rhombohedral CuLaSTe (space group R-3m) was studied in r2SCAN+rVV10 shifted to the HSE06 gap, where its refractive index extrapolated to infinite wavelength equals 2.86, its ε∞ equals 8.18, its index of refraction at 589 nm equals 3.29, its optical birefringence (λ → ∞) equals 0.061, its optical birefringence at 589 nm equals 0.196 and its energy at which direct absorption first reaches 1 per micrometre equals 2.19 eV.

Within r2SCAN+rVV10 shifted to the HSE06 gap, triclinic C12H14FeN2O2S2 (space group P-1) is found to have a refractive index extrapolated to infinite wavelength of 1.87, an ε∞ of 3.48, an index of refraction at 589 nm of 1.92, an optical birefringence (λ → ∞) of 0.114, an optical birefringence at 589 nm of 0.104 and an Abbe value of 21.